- TeSe2 (R-3m): r2SCAN+rVV10 NN Te–Se separation 2.82 Å
- Rb₅OsO₆ (C2/m, monoclinic): DFT-r2SCAN NN Os–O separation 1.90 Å, NN Rb–O separation 2.71 Å
- Mg₄AuSn (R3̄m, rhombohedral): DFT-r2SCAN NN Mg–Au separation 2.74 Å, NN Mg–Sn separation 2.89 Å
- C₁₇H₁₅BrO₃ (P1̄, triclinic): r2SCAN+rVV10 NN C–H separation 1.08 Å, NN C–O separation 1.24 Å, minimum C–C interatomic distance 1.36 Å, NN C–Br separation 1.90 Å
- YZr₃Ru₄ (R3̄m, rhombohedral): DFT-r2SCAN NN Zr–Ru separation 2.77 Å, NN Y–Ru separation 2.88 Å
- La5In4Al (P4/mmm): DFT-r2SCAN NN La–Al separation 3.33 Å, NN La–In separation 3.42 Å
- Ca₃MgAl₃Ge₂ (P6̄2m, hexagonal): DFT-r2SCAN NN Al–Ge separation 2.72 Å, NN Mg–Al separation 2.87 Å, NN Ca–Mg separation 3.08 Å
- Ta₂W (C2/m, monoclinic): DFT-r2SCAN minimum W–W interatomic distance 2.76 Å, NN Ta–W separation 2.77 Å
- Sc₄GaSiC₂ (P6̄m2, hexagonal): DFT-r2SCAN NN Sc–C separation 2.27 Å, NN Sc–Si separation 2.95 Å, NN Sc–Ga separation 3.08 Å
- Ca₁₂AuZn₆ (Im3̄, cubic): DFT-r2SCAN minimum Zn–Zn interatomic distance 2.52 Å, NN Ca–Zn separation 2.98 Å, NN Ca–Au separation 3.57 Å
- TlLaW2O8 (C2/m): DFT-r2SCAN NN W–O separation 1.77 Å, NN La–O separation 2.47 Å, NN Tl–O separation 2.60 Å
- CoGa3 (P42/mnm): DFT-r2SCAN NN Co–Ga separation 2.33 Å
- GaPoBr (Pnnm): r2SCAN+rVV10 NN Ga–Br separation 2.37 Å, NN Ga–Po separation 2.72 Å
- YCuIn₃ (I4mm, tetragonal): DFT-r2SCAN NN Cu–In separation 2.47 Å, NN Y–In separation 3.32 Å
- Tl₂SbOF₅ (I4mm, tetragonal): r2SCAN+rVV10 NN Sb–O separation 1.85 Å, NN Sb–F separation 1.94 Å, NN Tl–O separation 2.93 Å
- Li₄Fe₅Sb₃O₁₆ (Cm, monoclinic): r2SCAN+U NN Li–O separation 1.75 Å, NN Fe–O separation 1.89 Å, NN Sb–O separation 1.95 Å
- Sc₆PdGa₂ (Immm, orthorhombic): DFT-r2SCAN minimum Ga–Ga interatomic distance 2.42 Å, NN Sc–Ga separation 2.67 Å, NN Sc–Pd separation 2.86 Å
- Y₂PdAg (P2₁/m, monoclinic): DFT-r2SCAN NN Pd–Ag separation 2.92 Å, NN Y–Pd separation 2.96 Å
- La₂CoGa₂ (C2/m, monoclinic): DFT-r2SCAN NN Co–Ga separation 2.48 Å, NN La–Co separation 2.98 Å, NN La–Ga separation 3.13 Å
- Ru₂Zn₆Ge (C2/m, monoclinic): DFT-r2SCAN NN Ru–Ge separation 2.43 Å, minimum Zn–Zn interatomic distance 2.53 Å
- La₃Ir (Pnma, orthorhombic): DFT-r2SCAN NN La–Ir separation 2.81 Å
- BaSc₂Te₄ (Cmcm, orthorhombic): r2SCAN+rVV10 NN Sc–Te separation 2.84 Å, NN Ba–Te separation 3.39 Å
- RbTlInCl6 (P312): r2SCAN+rVV10 NN In–Cl separation 2.53 Å, NN Tl–Cl separation 2.83 Å, NN Rb–Cl separation 3.23 Å
- CoRhZnAl (F-43m): DFT-r2SCAN NN Co–Al separation 2.54 Å, NN Co–Zn separation 2.54 Å, NN Rh–Zn separation 2.54 Å